hexagonal tungsten bronze-type aluminum fluoride; r2SCAN; 3p-projected electron count per Al site in the occupied bands 0.5; occupied Al 3p band center relative to the valence band maximum -3.56 eV; 2p-projected electron count per F site in the occupied bands 5.7; occupied F 2p band center relative to the valence band maximum -1.98 eV
Ca7 H12 I2 (space group P-6, No. 174); r2SCAN; 1s-projected electron count per H site in the occupied bands 1.6; occupied H 1s band center relative to the valence band maximum -1.56 eV; 5p-projected electron count per I site in the occupied bands 5.7; occupied I 5p band center relative to the valence band maximum -2.56 eV
Ca1 Mo2 O8 Pb1 (space group P-3m1, No. 164); r2SCAN; 6s-projected electron count per Pb site in the occupied bands 1.9; occupied Pb 6s band center relative to the valence band maximum -5.27 eV; 6p-projected electron count per Pb site in the occupied bands 0.7; occupied Pb 6p band center relative to the valence band maximum -3.15 eV; 4d-projected electron count per Mo site in the occupied bands 3.4; occupied Mo 4d band center relative to the valence band maximum -3.70 eV
C5H10N2O8Zn (space group P-1, No. 2); r²SCAN+rVV10; 2p-projected electron count per C site in the occupied bands 2.4; occupied C 2p band center relative to the valence band maximum -4.87 eV; 2p-projected electron count per O site in the occupied bands 4.9; occupied O 2p band center relative to the valence band maximum -3.22 eV
VPd5Pt6 (space group Cmmm); r2SCAN; 3d-projected electron count per V site in the occupied bands 3.7; occupied V 3d band center relative to the Fermi level -2.64 eV; 4d-projected electron count per Pd site in the occupied bands 9.2; occupied Pd 4d band center relative to the Fermi level -2.92 eV; 5d-projected electron count per Pt site in the occupied bands 8.9; occupied Pt 5d band center relative to the Fermi level -3.39 eV
Ac1 Ba2 O6 Rh1 (space group C2/m, No. 12); r2SCAN; 5f-projected electron count per Ac site in the occupied bands 0.6; occupied Ac 5f band center relative to the Fermi level -2.52 eV; 2p-projected electron count per O site in the occupied bands 4.9; occupied O 2p band center relative to the Fermi level -2.61 eV
Cl4 Cs1 Pd1 Tl1 (space group Pmmm, No. 47); r²SCAN+rVV10; 5p-projected electron count per Cs site in the occupied bands 6.0; occupied Cs 5p band center relative to the valence band maximum -6.84 eV; 6s-projected electron count per Tl site in the occupied bands 2.0; occupied Tl 6s band center relative to the valence band maximum -3.12 eV; 6p-projected electron count per Tl site in the occupied bands 0.7; 4d-projected electron count per Pd site in the occupied bands 8.8
Rb1 Sb1 Sr1 (space group Pnma, No. 62); r²SCAN+rVV10; 4p-projected electron count per Rb site in the occupied bands 6.0; occupied Rb 4p band center relative to the valence band maximum -11.59 eV; 5s-projected electron count per Sb site in the occupied bands 1.8; occupied Sb 5s band center relative to the valence band maximum -7.36 eV; 5p-projected electron count per Sb site in the occupied bands 4.9; occupied Sb 5p band center relative to the valence band maximum -0.47 eV
Ni5 Sb2 (space group C2/m, No. 12); r2SCAN; 3d-projected electron count per Ni site in the occupied bands 9.0; occupied Ni 3d band center relative to the Fermi level -1.90 eV; 5s-projected electron count per Sb site in the occupied bands 1.6; occupied Sb 5s band center relative to the Fermi level -10.83 eV; 5p-projected electron count per Sb site in the occupied bands 3.6; occupied Sb 5p band center relative to the Fermi level -4.94 eV
Ta1 Te8 Ti3 (space group R-3m, No. 166); r²SCAN+rVV10; 5p-projected electron count per Te site in the occupied bands 4.3; occupied Te 5p band center relative to the Fermi level -2.94 eV
Ag1 Ce1 S3 Tl1 (space group Cmcm, No. 63); r²SCAN+rVV10; 6s-projected electron count per Tl site in the occupied bands 1.9; occupied Tl 6s band center relative to the valence band maximum -4.24 eV; 6p-projected electron count per Tl site in the occupied bands 0.9; 4d-projected electron count per Ag site in the occupied bands 9.7; occupied Ag 4d band center relative to the valence band maximum -3.91 eV; 5d-projected electron count per Ce site in the occupied bands 2.2
C6H8FNO2 (space group P4_1, No. 76); r²SCAN+rVV10; 2p-projected electron count per N site in the occupied bands 3.8; occupied N 2p band center relative to the valence band maximum -3.19 eV; 2p-projected electron count per F site in the occupied bands 5.3; occupied F 2p band center relative to the valence band maximum -4.74 eV
Ca1 Mg9 Zn2 (space group I4_1/amd, No. 141); r2SCAN; 3d-projected electron count per Zn site in the occupied bands 10; occupied Zn 3d band center relative to the Fermi level -7.49 eV
Ba3Pd3Sn2 (space group Pnma); r2SCAN; 5p-projected electron count per Sn site in the occupied bands 3.4; occupied Sn 5p band center relative to the Fermi level -2.21 eV
Au2 La5 Si2 (space group Cmce, No. 64); r2SCAN; 5d-projected electron count per La site in the occupied bands 2.2; occupied La 5d band center relative to the Fermi level -1.83 eV; 4f-projected electron count per La site in the occupied bands 0.2; occupied La 4f band center relative to the Fermi level -1.63 eV; 5d-projected electron count per Au site in the occupied bands 9.5; occupied Au 5d band center relative to the Fermi level -4.95 eV
Bi1 Mg2 O6 V1 (space group Cmcm, No. 63); r2SCAN; 2p-projected electron count per O site in the occupied bands 5.1; occupied O 2p band center relative to the valence band maximum -2.11 eV